First-principles data

We ran revTPSS on AgCuAl2 (space group No. 160) and found that its volume of the unit cell (hexagonal axes, Z = 3) is 177.0 Å³ and its volume per atom is 14.75 Å³.